{"formula": "Cu2SiTe3", "sg": "Cc", "case": "N on Te's site, site 4a at 0.38 0.08 0.13, in the growth that favours it most", "xc": "r2SCAN+rVV10 with HSE06 band edges", "formation energy with the Fermi level at midgap [eV]": 2.72}
{"formula": "Ag₂CdSiTe₂Se₂", "sg": "No. 5", "case": "P_Si, in the growth that favours it most", "xc": "r2SCAN+rVV10 with HSE06 band edges", "remark": "further charges may be stable", "formation energy with the Fermi level at midgap [eV]": 1.06}
{"formula": "CuAlTeSe", "sg": "No. 9", "case": "N_Se, in the growth that favours it most", "xc": "r2SCAN with HSE06 band edges", "formation energy with the Fermi level at midgap [eV]": 1.97}
{"formula": "YAgTe₂", "sg": "No. 113", "case": "I_Te, in the growth that favours it most", "xc": "r2SCAN+rVV10 with HSE06 band edges", "formation energy with the Fermi level at midgap [eV]": 1.09}